When tetragonal PtAg5 (P4/mmm, no. 123) is calculated with PBEsol, the conventional cell volume (Z = 1) is 97.66 Å³. When cubic Zr4Fe7Ge6 (Im-3m, no. 229) is calculated with r2SCAN, the unit cell volume (Z = 2) is 513.4 Å³. We ran PBEsol on antifluorite Rb2O and found that its unit-cell volume (12 atoms) is 299.0 Å³. We ran PET-OMat-S (machine-learned potential) on monoclinic WCrB8 (C2/m, no. 12) and found that its volume of the conventional unit cell (Z = 2) is 161.1 Å³ and its volume per atom is 8.055 Å³. When AgAsS2 (R-3) is calculated with r²SCAN+rVV10, the cell volume V (hexagonal axes) is 1531 Å³ and the number of atoms in the cell is 72. When orthorhombic CsAg2VSeS3 (Ama2, no. 40) is calculated with r²SCAN+rVV10, the cell volume is 872.3 Å³ and the number of atoms in the cell is 32. When rhombohedral RbAsPo2 (R-3m, no. 166) is calculated with r²SCAN+rVV10, the conventional cell volume (hexagonal axes, Z = 3) is 432.4 Å³ and the volume per atom is 36.03 Å³. When cubic perovskite PbZrO3 is calculated with PET-OMat-S (machine-learned potential), the unit cell volume (5 atoms) is 73.39 Å³.